CrO(PO4) (Pnma) was studied in r2SCAN+U, where its shear modulus equals 32.8 GPa, its Young's modulus equals 77.1 GPa, its Poisson ratio equals 0.18, its density equals 3.22 g/cm³, its hydrostatic bulk modulus equals 30.5 GPa and its universal anisotropy index equals 1.7.
Mg6Al7 intermetallic (R-3m, #166) was studied in DFT-r2SCAN, where its shear modulus equals 25.7 GPa, its Young's modulus equals 67.7 GPa, its Poisson ratio equals 0.32, its density equals 2.24 g/cm³, its hydrostatic bulk modulus equals 61.1 GPa and its universal anisotropy index equals 0.44.
CH3KN2O (Pbca, #61) was studied in r2SCAN+rVV10, where its shear modulus equals 11.8 GPa, its Young's modulus equals 30.6 GPa, its Poisson ratio equals 0.30, its density equals 1.95 g/cm³, its hydrostatic bulk modulus equals 24.9 GPa and its universal anisotropy index equals 0.59.
Within DFT-r2SCAN, ordered Sr0.5Ca0.5O (P4/mmm, #123) is found to have a shear modulus of 68 GPa and a Young's modulus of 168 GPa.
Within DFT-r2SCAN, Hf3VP4 (P3m1) is found to have a shear modulus of 92.1 GPa, a Young's modulus of 225 GPa, a Poisson ratio of 0.22, a density of 8.56 g/cm³, a hydrostatic bulk modulus of 134 GPa and a universal anisotropy index of 0.45.
Within DFT-r2SCAN, the tantalum tungsten boride Ta3WB4 (Amm2, #38) is found to have a shear modulus of 224 GPa and a Young's modulus of 544 GPa.
the yttrium hafnium antimonide YHfSb (I4/mmm, #139) was studied in DFT-r2SCAN, where its shear modulus equals 49 GPa and its Young's modulus equals 123 GPa.
La2ZnGa (P4/mmm) was studied in DFT-r2SCAN, where its shear modulus equals 25.5 GPa, its Young's modulus equals 65.4 GPa, its Poisson ratio equals 0.28, its density equals 6.41 g/cm³, its hydrostatic bulk modulus equals 50.5 GPa and its universal anisotropy index equals 0.53.
pentacopper silicide (P21, #4) was studied in DFT-r2SCAN, where its shear modulus equals 57 GPa and its Young's modulus equals 153 GPa.